DFT results

| crystal | symmetry | theory | calculated widest DOS gap near the Fermi level EF [eV] | calculated energy gap between occupied and unoccupied states [eV] |
|---|---|---|---|---|
| SnGe2N4 | P2_1/m | PBE0 | 3.319 | 3.319 |